Formula & Symmetry & System & Functional & Remark & Result & lab value \\
\hline
CaSnSeS & Pmm2 & - & r2SCAN+rVV10 & - & G-modulus 28.2 GPa; Young's modulus (Y) 70.9 GPa; Poisson's coefficient ν 0.26; crystal density 4.43 g cm⁻³; incompressibility K 48.3 GPa; universal elastic anisotropy (A$_U$) 1.4 & - \\
CsBiS2 & R3m & on the lattice of CsBiSe2 & DFT-HSE06 & - & calculated energy band gap 1.61 eV & unstrained CsBiS2 (β, CsSbS2 type, P21/c): band gap 1.43 eV \\
Li$_2$BaNb$_2$O$_7$ & I4/mmm & - & r2SCANh & - & calculated energy band gap 2.83 eV & - \\
Ca$_2$RhC$_2$ & P$\bar{3}$m1 & - & DFT-r2SCAN & metallic, and in good metals electrons carry most of the heat & B/G ratio 2.62; longitudinal sound velocity 5.58 km s⁻¹; sound velocity v$_T$ (shear mode) 2.81 km s⁻¹; average elastic wave velocity v$_m$ 3.15 km s⁻¹; Debye temperature (Θ$_D$) 356 K; minimal lattice thermal conductivity (k$_{min}$) 0.90 W/m-K & - \\
SrZrSi$_2$O$_7$ & C2 & - & DFT-r2SCAN & - & Sr-projected mean phonon frequency 144 1/cm; Zr-projected mean phonon frequency 232 1/cm; Si-projected mean phonon frequency 586 1/cm; O-projected mean phonon frequency 488 1/cm & - \\
monoclinic UAu$_{2}$Cs$_{2}$Te$_{4}$ & C2/m & - & r2SCAN+rVV10 & - & net magnetization 0.00 μB/atom & - \\
Ba$_3$ZnON$_2$ & P4/mmm & V$_\text{O}$, growth conditions giving the lowest defect formation energy & r2SCAN with HSE06 band edges & further charges may be stable & formation energy (charge +1, Fermi level at VBM) -0.35 eV; formation energy (charge 0, Fermi level at VBM) 0.94 eV & - \\
Mg5SeS4 & I4/mmm & S on Se's site, in the growth that favours it most & r2SCAN with HSE06 band edges & Its formation energy is below zero at every Fermi level, so either the crystal takes up this defect in bulk, or a competing phase that would limit it isn't listed & formation energy (charge +2, Fermi level at VBM) 0.16 eV; formation energy (charge +1, Fermi level at VBM) -0.21 eV; formation energy (charge 0, Fermi level at VBM) -0.12 eV & - \\
lime (calcium oxide) & - & Li$_\text{i}$ & DFT-HSE06 & - & (0/1+) level relative to the valence band maximum 5.27 eV; (0/1+) level's depth below the conduction band minimum 0.04 eV & - \\
VW$_3$(100) surface & Fm$\bar{3}$m & outermost layer 2 W, subsurface VW and, on the other side, outermost layer VW, subsurface 2 W & DFT-r2SCAN & - & γ$_{avg}$ 4.35 J m⁻²; directionally averaged mean tensile surface stress f 2.5 N/m & - \\
Ba$_2$SiSe$_4$ & P2$_1$/m & - & r2SCAN+rVV10 & - & V$_{zz}$ at the Si nucleus -0.60 ×10²¹ V/m²; asymmetry parameter η of the Si EFG tensor 0.90 & - \\
C$_{24}$H$_{32}$CuN$_4$O$_6$(100) surface & P$\bar{1}$ & outermost layer H (out of CH$_3$), subsurface H (out of CH$_2$), CH (out of CH$_2$), H, CO, CH$_2$ (out of CH$_3$) and H, from the bulk band edges & DFT-HSE06 & - & surface ionization potential (IP) 6.08 eV & - \\
BeGeN$_2$ & R3m & - & r2SCAN+rVV10 & - & crystal density 4.87 g cm⁻³; cohesive energy (E$_{coh}$) 5.04 eV atom⁻¹ & - \\
CaInBr6 & Fm-3m & - & DFT-HSE06 & - & electronic density of states near the Fermi level (within about 0.2 eV) 0.980 states/eV per atom & - \\
L12 TiCo$_3$ & - & - & DFT-r2SCAN & doubtful & electronic density of states near the Fermi level (within about 0.2 eV) 0.819 states/eV per atom; average Fermi velocity 2.829 10⁵ m/s; DOS spin polarization near E$_F$ -92.64 %; highest spin moment of any atom 1.281 μB & - \\
amorphous SiYO$_x$N$_y$ (Si:Y = 73:27, O:N = 52:48) & - & - & DFT-r2SCAN & a learned potential made the glass & low-frequency dielectric constant 10.529 & - \\
Gd5Sn3O & P63/mcm & - & DFT-r2SCAN & - & average net Bader charge per Gd atom 1.41 e; average net Bader charge per Sn atom -1.87 e; average net Bader charge per O atom -1.46 e & - \\
ordered Ba$_{0.5}$Sr$_{0.5}$In & P4/mmm & - & DFT-r2SCAN & - & elastic tensor component C$_{11}$ 39.0 GPa; elastic tensor component C$_{12}$ 22.7 GPa; elastic tensor component C$_{13}$ 20.9 GPa; elastic tensor component C$_{33}$ 47.0 GPa; elastic tensor component C$_{44}$ 24.9 GPa; elastic tensor component C$_{66}$ 29.3 GPa & - \\
crystalline Ti3AlC4 on amorphous HfO2 with 7 O/nm² between them & - & - & r2SCAN with HSE06 band edges & a learned potential made the glass; doubtful & p-SBH 4.129 eV & - \\
TiPtPd2 & P4/mmm & on the lattice of HfPtPd2 & DFT (LDA) & - & lowest zone-centre optic mode frequency (negative when imaginary) 99.76 1/cm & - \\
ordered Ba$_{0.5}$Ca$_{0.5}$Mo$_2$O$_4$ & Amm2 & uniaxial strain ∥ [001]: +2.4% & DFT-r2SCAN & - & maximum first-shell Ca–neighbour separation r$_{max}$ 2.598 angstrom & - \\
Cu$_2$Al$_4$S$_7$ & C2 & - & DFT-HSE06 & - & calculated minimum direct band gap 3.25 eV; crystal density 2.96 g cm⁻³; formation energy with respect to competing phases 5 meV/atom & - \\
Hf6CuAl2 & P-62m & - & DFT-r2SCAN & - & interband imaginary permittivity ε″ at 3 eV 11; interband imaginary permittivity ε″ at 5 eV 8.4 & - \\
Sn2VO6 & P42/mnm & - & r2SCAN+U+rVV10 & - & crystal density 6.31 g cm⁻³; formation energy with respect to competing phases 18 meV/atom & - \\